First-principles data

film of cubic Ti2C(100) on cubic TaN(100) by r2SCAN+rVV10 => W_sep 4.80 J/m2, shortest nearest-neighbor distance across the interface 2.01 Å, work function of Ti2C minus that of TaN 0.749 eV
Tl2CuMnBr5 (No. 36) by r2SCAN+U+rVV10 => electron effective mass 0.61 m_e
WSe2 (No. 187) by r2SCAN+rVV10 => hull distance 9 meV per atom, cohesive energy 5.21 eV atom⁻¹, density ρ 8.89 g/cc, formation energy with SOC -0.580 eV atom⁻¹ [lab value: WSe2 (P63/mmc): cohesive energy 5.13 eV per atom (heats of formation), density 9.2 g/cm³, formation enthalpy -190.2 kJ/mol (298.15 K, third-law evaluation of vapour pressures at 1173-1423 K, uncertainty 10 kJ/mol, Knudsen effusion)]
Zr6TaIn5 (Cmmm) by r2SCAN => imaginary dielectric function ε_2 (interband only) at 3 eV 15, imaginary dielectric function ε_2 (interband only) at 5 eV 9.9
MnFe8 (I4/mmm), (631) surface by r2SCAN => work function φ 4.08 eV
LaAg (No. 62) by r2SCAN, from the Fermi surface => average plasma frequency 2.35 eV
film of orthorhombic NiGe(101) on hexagonal ThNi2(10-11) by r2SCAN+rVV10 => W_sep 3.10 J/m2, shortest nearest-neighbor distance across the interface 2.37 Å, work function of NiGe minus that of ThNi2 1.33 eV
Mo2C(101)/CoAl(110) interface by r2SCAN+rVV10 => W_sep 3.67 J/m2, min(W_sep, 2γ_metal) 3.67 J/m2, Young–Dupré contact angle 68.2 °, interface spacing 1.81 Å
α-NaFeO2-type KBiSe2 by r2SCAN+rVV10 => K-site V_zz -1.25 ×10²¹ V/m², (V_xx − V_yy)/V_zz at the K site 0.00, magnitude of the K quadrupole coupling constant 1.83 MHz, highest NQR transition frequency for K 0.913 MHz, Bi-site V_zz 1.57 ×10²¹ V/m², (V_xx − V_yy)/V_zz at the Bi site 0.00
K3Cu3P2 (No. 166), pressurized to 1 GPa by HSE06 => calculated VBM–CBM gap 2.08 eV
ScSb3Te6 (No. 166), neutral point defect V_{Sc}, Sc-rich chemical potentials by r2SCAN+rVV10 => formation energy before relaxation 5.08 eV
amorphous Co0.53Fe0.27Hf0.14Si0.06 by r2SCAN (remark: a learned potential made the glass) => density ρ 9.59 g/cc
MoSe2/BiBrTe van der Waals heterostructure by r2SCAN+rVV10 with HSE06 band edges (remark: this method failed a lab check: barrier for holes) => hole barrier from BiBrTe into MoSe2 -0.295 eV
TbHICl (No. 160) by r2SCAN+rVV10 => electron effective mass 1.30 m_e
Rb3ScU2Se6 (No. 12) by r2SCAN+rVV10 => b-axis electron effective mass 0.26 m_e, electron effective mass along the a axis 0.27 m_e, electron effective mass perpendicular to the ab plane 0.84 m_e
Ba2TiOF6 (No. 9) by r2SCAN+U+rVV10 => formation energy from the elements -3.99 eV atom⁻¹
V5Ge3B (No. 193) by PBEsol+DMFT at 600 K with a fixed double counting => magnetic-ion contribution to the states at the poorer edge of the DMFT gap (0 if there is no gap or a wide band sets it) 0.00 %
YNiGe2 (Immm) by r2SCAN => Y-4d N(E_F) per eV per Y atom 0.48, Ni-3d N(E_F) per eV per Ni atom 0.37, Ge-4s N(E_F) per eV per Ge atom 0.035, Ge-4p N(E_F) per eV per Ge atom 0.23
HfMoN2 (Pnma) by r2SCAN => imaginary dielectric function ε_2 (interband only) at 0.5 eV 31, imaginary dielectric function ε_2 (interband only) at 0.75 eV 21, imaginary dielectric function ε_2 (interband only) at 1 eV 14, imaginary dielectric function ε_2 (interband only) at 1.25 eV 13, imaginary dielectric function ε_2 (interband only) at 1.5 eV 13, imaginary dielectric function ε_2 (interband only) at 2 eV 12
BaAu2P4 (No. 70) by r2SCAN shifted to the HSE06 gap => calculated absorption onset relative to the band gap 0.63 eV, direct absorption onset at α = 10 μm⁻¹ 2.00 eV, direct optical absorption coefficient α at λ = 589 nm 16 per μm, ideal solar cell efficiency for a 0.5 μm thick absorber with direct absorption only 13.5 %
Cd2MgSeTe2 (No. 44) by revTPSS (remark: doubtful: it includes the strain energy of another functional's geometry) => formation energy from the elements -0.63 eV atom⁻¹
V4CrPt5 (P4/mmm) by r2SCAN => resistivity × MFP, worst axis 21.3 ×10⁻¹⁶ Ω m²
LiBa2B5O10 (P21/m), holes by r2SCAN with spin–orbit coupling (remark: The holes are so heavy that they may hop rather than move in bands, which the calculation assumes) => thermopower at 300 K for a doping level of 1e+18 cm⁻³ 700 μV/K, thermopower at 300 K for a doping level of 1e+19 cm⁻³ 502 μV/K, thermopower at 300 K for a doping level of 1e+20 cm⁻³ 305 μV/K, thermopower at 300 K for a doping level of 1e+21 cm⁻³ 118 μV/K
V4Al23 (No. 194) by r2SCAN (remark: metallic, and in good metals electrons carry most of the heat) => B/G 1.63, longitudinal wave speed c_L 7.82 km s⁻¹, shear-wave speed c_s 4.55 km s⁻¹, Debye sound velocity v_D 5.04 km s⁻¹, Θ_D 599 K, lower limit of lattice thermal conductivity 1.5 W m⁻¹ K⁻¹
CaNi2Ge2 (No. 139) by r2SCAN (remark: metallic, and in good metals electrons carry most of the heat) => electronic thermal conductivity from the Wiedemann–Franz law at 300 K 41 W m⁻¹ K⁻¹, B/G 2.16, longitudinal wave speed c_L 5.06 km s⁻¹, shear-wave speed c_s 2.71 km s⁻¹, Debye sound velocity v_D 3.02 km s⁻¹, Θ_D 355 K, lower limit of lattice thermal conductivity 0.90 W m⁻¹ K⁻¹
amorphous La–Al–O (20 at.% La, 20 at.% Al and 60 at.% O), point defect H_{O}, site-to-site average by HSE06 (remark: this method failed its lab check; a learned potential made the glass; only 3 of 6 sites gave a value) => Hubbard correlation energy U_eff of the center with charge 0 -0.52 eV
Cr4Cu2CN (Pmm2), -0.75% uniaxial strain along [001] by PBEsol+DMFT => largest lasting magnetic moment of any d shell in the paramagnetic regime 0.796 μB, maximum equal-time d-shell moment 2.231 μB, mass enhancement factor 1.566
Na8GeSi6O18 (No. 166) by r2SCAN => formation energy from the elements -2.58 eV atom⁻¹
K2Na2Gd4Nb2O13 (No. 15) by r2SCAN => Bader partial charge averaged over K sites 0.84 e, Bader partial charge averaged over Na sites 0.87 e, Bader partial charge averaged over Gd sites 2.16 e, Bader partial charge averaged over Nb sites 2.70 e, Bader partial charge averaged over O sites -1.34 e
C6H16Cl2P2Sn (No. 2) by r2SCAN+rVV10 => effective mass of holes in a direction inclined at 5° to [11−1] 1.9 m_e, effective mass of holes in a direction inclined at 26° to [1−10] 5.4 m_e, effective mass of holes in a direction inclined at 7° to [011] 22 m_e
HfMnAl (No. 38) by PBEsol+DMFT at 600 K with a fixed double counting => magnetic-ion contribution to the states at the poorer edge of the DMFT gap (0 if there is no gap or a wide band sets it) 0.00 %
NbNiCu (Imm2) by r2SCAN => Nb-site V_zz 3.63 ×10²¹ V/m², (V_xx − V_yy)/V_zz at the Nb site 0.72, magnitude of the Nb quadrupole coupling constant 28.0 MHz, highest NQR transition frequency for Nb 4.47 MHz, Ni-site V_zz -2.63 ×10²¹ V/m², (V_xx − V_yy)/V_zz at the Ni site 0.93